{"compound": "GaAlPAs", "space_group": "Cm", "method": "GFN1-xTB (tight binding)", "unit-cell volume [Å³]": 177.4, "number of atoms in the cell": 8}
{"compound": "thallium antimony telluride (TlSbTe2)", "space_group": "R-3m", "method": "rev-vdW-DF2", "unit-cell volume (hexagonal axes) [Å³]": 405.7, "number of formula units Z": 3}
{"compound": "Mg2Ta2O7", "space_group": "C2/m", "method": "r2SCAN meta-GGA", "unit-cell volume (22 atoms) [Å³]": 297.6}
{"compound": "Zr3TiN4", "space_group": "Pm-3m", "method": "PET-OMat-S (machine-learned potential)", "unit-cell volume [Å³]": 92.89, "number of formula units Z": 1}